- MnP-type NiSi: BEEF-vdW volume of the conventional unit cell (8 atoms) 98.22 Å³, volume per atom 12.28 Å³
- PbAs2O6 (space group P-31m): r²SCAN+rVV10 volume of the conventional unit cell (Z = 1) 113.4 Å³, volume per atom 12.60 Å³
- B-Nb2O5 (space group C2/c): vdW-DF3-opt1 volume of the conventional unit cell (Z = 4) 334.2 Å³, volume per atom 11.94 Å³
- Mo₂S₅ (space group P1, triclinic): r²SCAN+rVV10 volume of the conventional unit cell (Z = 6) 810.6 Å³